* InB$_4$N$_5$ (space group No. 44), at 1.5 GPa: DFT-PBEsol (remark: without LO-TO splitting) top zone-centre optical mode 1119 cm-1
* NaBa$_3$NbO$_6$ (space group No. 167), at 300 K: DFT (r2SCAN) lattice thermal conductivity (κ$_l$) along [100] 3.0 W/m·K, b-axis lattice thermal conductivity 3.0 W/m·K, κ$_{lat}$ (c axis) 3.5 W/m·K